Calculated properties

crystal; space group; functional; result
ordered In₀.₅Ga₀.₅Se; P-6m2; PET-OMAD-S+D3(BJ) (machine-learned potential); unit cell volume (8 atoms) 201.2 Å³
intermetallic Sc₆Co₃RuNi₂; I4mm; GGA-PBEsol; volume of the unit cell (Z = 2) 360.1 Å³